Crystal, Symmetry, System, Functional, Result
orthorhombic AlMg₂Pd₂, "Immm, no. 71", +0.5% axial strain in the [001] direction, DFT (r2SCAN), length of lattice vector a 4.012 angstrom; lattice parameter b 5.538 angstrom; c-axis lattice parameter 7.820 angstrom; density 5.513 g/cm3; nearest-neighbor distance averaged over all atoms 2.588 angstrom; minimum first-shell coordination distance d_min of Al 2.460 angstrom
monoclinic ClK₅O, "C2/c, no. 15", -, r2SCAN+rVV10, ρλ along the worst axis 160 ×10⁻¹⁶ Ω m²